Computed values

According to HSE, Rb3Y2ScO6 (C2/m) has a calculated min. direct gap of 5.14 eV and a bandgap calculated with spin–orbit coupling (SOC) of 5.03 eV.